PBEsol predicts that Ag₂Tl₂S₃Se in C2 has a lowest ω_opt(Γ) (< 0 if imaginary) of 29.21 cm⁻¹.

PBEsol gives Si in P21/m (at 2 GPa) a lowest ω_opt(Γ) (< 0 if imaginary) of 34.88 cm⁻¹.